DFT results

Compound	Symmetry	Case	Functional	Remark	Result	measured
CrRh	Pm3̄m, no. 221	-	WC	-	magnetic moment per atom 1.53 Bohr magnetons per atom	-
C6H6N9Na3O3	P-62c	-	HSE06	-	calculated minimum vertical gap between the valence and conduction bands 5.09 eV; bandgap calculated with spin–orbit coupling (SOC) 5.09 eV	-
EuTi(PO4)2	C2	-	r²SCAN	-	E_form -2.94 eV/atom	-
KNaO₆V₂	C2/c, no. 15	at 300 K	r²SCAN	-	median group speed of heat-carrying modes in the direction of poorest heat conduction 1.9 km/s; median τph (heat carriers, lowest-κ direction) 2.5 ps	-
CGe₃Si₄	P3m1, no. 156	substitutional boron on the carbon site (B_C), 1 in 4	r²SCAN	-	DOS within ~0.4 eV of EF 0.096 states/eV per atom	-
Mg₉SrY₂	R3̄m, no. 166	-	r²SCAN	-	bulk modulus B 38 GPa	-
CrPt₁₄V	Imm2, no. 44	-	PBEsol	-	DOS within ~0.4 eV of EF 1.346 states/eV per atom; near-EF spin polarization 15.61 %; largest local magnetic moment (spin contribution) 2.886 Bohr magnetons	-
CaPd₃Sn	Cmcm, no. 63	-	r²SCAN	-	density of states at the Fermi level with spin-orbit coupling 0.46 per eV per atom	-
HfZrMn4	P63mc	-	PBEsol+DMFT at 600 K with a fixed double counting	-	proportion of states on the magnetic ions at the poorer edge of the DMFT band gap, defined as 0 if the gap is absent or set by a broad band 0.00 %	-
melt-quenched amorphous HfLuON (28.2 at.% Hf, 12.1 at.% Lu, 29.8 at.% O and 29.8 at.% N)	-	-	r2SCAN+rVV10	a learned potential made the glass	mass density (ρ) 10.0 g/cm^3	-
rutile O₂Sn	P4₂/mnm, no. 136	+1.5% shear strain between [110] and [001]	PET-OMat-S (machine-learned potential)	-	elastic strain energy 0.778 meV atom⁻¹; σ_shear 1.300 GPa	-
AgIn5S8	F-43m	Sr on Ag's site, in the growth that favours it most	r2SCAN with HSE06 band edges	-	formation energy at the VBM for charge state +1 0.00 eV; formation energy at the VBM for charge state 0 0.94 eV	-
IrO₄Ta	I4₁md, no. 109	-	r²SCAN	signs depend on the cell's orientation	piezoelectric strain tensor component d15 -5.6 pC/N; piezoelectric strain tensor component d31 -2.3 pC/N; piezoelectric strain tensor component d33 6.1 pC/N	-
a-Zr-Be-Ti-Cu-Ni (23 at.% Be, 14 at.% Ti, 12 at.% Cu and 10 at.% Ni, balance Zr)	-	-	r²SCAN	a learned potential made the glass	DC electrical resistivity at 300 K in the Kubo–Greenwood formalism 181 μΩ-cm	-
SnVO4	I41md	-	r2SCAN+U	without LO-TO splitting	maximum zone-center phonon frequency (no LO-TO splitting) 796 1/cm	-
BaLaSb	I4/mmm, no. 139	-	r2SCAN+rVV10	-	B 34.8 GPa	-
Al₃CaNdO₇	Cmm2, no. 35	-	fully quasi-harmonic phonons in HSE06 (with r2SCAN's k-mesh correction)	-	full-QHA orientation-averaged linear expansion coefficient αL at 300 K with the HSE06 hybrid functional 8.4 10⁻⁶/K	-
Ru₄Ti₃Zr	Pmmm, no. 47	-	r²SCAN	-	absorptive part of the interband relative permittivity at 0.5 eV 19; absorptive part of the interband relative permittivity at 0.75 eV 21; absorptive part of the interband relative permittivity at 1 eV 20; absorptive part of the interband relative permittivity at 1.25 eV 20; absorptive part of the interband relative permittivity at 1.5 eV 21; absorptive part of the interband relative permittivity at 2 eV 34	-
β-BeO	-	-	AM05	-	lowest optical-branch frequency at the BZ center (negative for an imaginary mode) 182.6 1/cm; one-third of the trace of the high-frequency dielectric tensor 3.029; long-wavelength index of refraction (isotropic average) 1.740; double refraction (ne − no) -0.015	BeO (P63mc): size of the birefringence 0.014 (single crystal); BeO (hexagonal, P63mc): refractive index 1.72 (at 589 nm); BeO (wurtzite, P63mc): electronic permittivity 2.95
Al₂Mo₂Ti	P4/mbm, no. 127	-3.6% biaxial strain in the (110) plane, other dimensions held	HSE06	-	calculated energy gap 0.00 eV	-
Cl₈CrRbSn₂	P1̄, no. 2	-	r2SCAN+U+rVV10	-	5p-projected electron count per Sn site in the occupied bands 1.4; 3p-projected electron count per Cl site in the occupied bands 5.5; chlorine 3p band centre (filled states only, valence band top at zero) -2.54 eV	-
Li6NI3	P-3m1	-	DD-RSH-CAM	-	calculated energy gap 3.67 eV	-
Ni₂Sn	Fd3̄m, no. 227	-	r²SCAN	-	lowest optical-branch frequency at the BZ center (negative for an imaginary mode) -66.04 1/cm	-
MnS₂	P3̄m1, no. 164	-	r2SCAN+rVV10	-	Mn root mean square displacement (1D RMSD) at 298 K 0.086 Å; S root mean square displacement (1D RMSD) at 298 K 0.089 Å	-
CrTe₈Ti₃	R3̄m, no. 166	-	r2SCAN+rVV10	-	DOS(EF) 0.29 per eV per atom	-
Br₅CoCs₃	I4/mcm, no. 140	neutral cesium vacancy (V_Cs), site 8h at 0.16 0.66 0, Cs-rich	r2SCAN+U+rVV10	-	change in total magnetic moment 0.9 Bohr magnetons	-
CuAu-I AlAs₂Ga	-	(001)-oriented surface, a half-occupied layer of Ga termination above As, from the bulk band edges	HSE06	-	E_vac − E_CBM 3.42 eV	-
AgCs₂Se₄Ta	Fddd, no. 70	-	r2SCAN+rVV10	-	E_form -1.13 eV/atom	-
Mn₉Nb₂Y	C2/m, no. 12	-	r²SCAN	-	magnetic moment per atom 0.00 Bohr magnetons per atom	-
BBr₂Cl₃Sc₄	C2/m, no. 12	-	r²SCAN	-	PDOS(EF) of scandium 3d orbitals per eV per atom of Sc 0.91; PDOS(EF) of boron 2p orbitals per eV per atom of B 0.052; PDOS(EF) of bromine 4p orbitals per eV per atom of Br 0.024; PDOS(EF) of chlorine 3p orbitals per eV per atom of Cl 0.033	-
Br₆GaIn₂Na	R3̄, no. 148	on the lattice of NaGaIn2Cl6	PBEsol	-	lowest optical-branch frequency at the BZ center (negative for an imaginary mode) 32.17 1/cm; one-third of the trace of the high-frequency dielectric tensor 5.728; long-wavelength index of refraction (isotropic average) 2.393	-
BaPtSi₂Sn	I4mm, no. 107	-	HSE06	-	bulk modulus B 88 GPa	-